Simulation summary

When Cs2KRh(CN)6 (space group No. 14) is calculated with r²SCAN (remark: without LO-TO splitting), the highest zone-center phonon is 2221 cm⁻¹.
When γ′-trinickel aluminide (space group No. 221) is calculated with r²SCAN, the strongest Raman line efficiency is 0 ×10⁻⁹ per cm per sr and the total Raman efficiency is 0 ×10⁻⁹ per cm per sr.